Calculated properties

1. HgLi2B2 (P6_3/mmc): r2SCAN+rVV10 net magnetization 0.00 μB per atom
2. Ba2TaO6B (Cc): r²SCAN net magnetization 0.00 μB per atom
3. NaN3 (I4/mcm): r²SCAN net magnetization 0.00 μB per atom
4. Tc3C (P6_3/mmc): r²SCAN net magnetization 0.00 μB per atom
5. ZrOs (Pm-3m): r²SCAN net magnetization 0.00 μB per atom
6. CsSbAsF7 (P1): PBE0 net magnetization 0.00 μB per atom
7. Al3BAs4O16 (I-4): r²SCAN net magnetization 0.00 μB per atom
8. Tl4SnTeBr4 (R3m): r2SCAN+rVV10 net magnetization 0.00 μB per atom
9. Ni3O4 (C2/m): r²SCAN net magnetization 0.00 μB per atom
10. Co3Li6I14 (P-1): r2SCAN+rVV10 net magnetization 0.13 μB per atom
11. K2HfCl6 (R-3): r²SCAN net magnetization 0.00 μB per atom
12. OsAs2 (I4/mcm): r²SCAN net magnetization 0.00 μB per atom
13. CeNiCu (Pnma): r²SCAN net magnetization 0.19 μB per atom
14. HgY2F7 (P-1): PBE net magnetization 0.00 μB per atom
15. PtP2I2 (P21/c): r2SCAN+rVV10 net magnetization 0.00 μB per atom
16. RbCaSb (P4/nmm): r²SCAN net magnetization 0.00 μB per atom
17. CaNiZnSi2 (I4mm): r²SCAN net magnetization 0.00 μB per atom
18. KNa5O3 (C2/m): PBE net magnetization 0.00 μB per atom
19. elpasolite ScLiK2F6: r²SCAN net magnetization 0.00 μB per atom
20. PdTeBr (P4_2/mmc): r2SCAN+rVV10 net magnetization 0.00 μB per atom
21. CrNbSi (P-62m): r²SCAN net magnetization 0.73 μB per atom
22. Co2WHf3 (P4/mmm): r²SCAN net magnetization 0.25 μB per atom
23. AuK3H5 (I4/mcm): PBEsol net magnetization 0.00 μB per atom
24. PbNbSe2 (P-6m2): r²SCAN net magnetization 0.00 μB per atom
25. double perovskite MoMgBa2O6: r²SCAN net magnetization 0.00 μB per atom
26. SnRhLu (P-62m): r²SCAN net magnetization 0.00 μB per atom
27. NaEuO5S (Cmme): r²SCAN (remark: the magnetic order is undecided) net magnetization 0.75 μB per atom
28. K2Te (Fm-3m): HSE06 net magnetization 0.00 μB per atom
29. RhRb3H6 (Fm-3m): r²SCAN net magnetization 0.00 μB per atom
30. PdAg2O2 (Immm): r²SCAN net magnetization 0.00 μB per atom
31. PtPdCoMn (Pmm2): PBE (remark: not the ground state) net magnetization 1.59 μB per atom
32. Na3YB2O6 (P2_1/c): r²SCAN net magnetization 0.00 μB per atom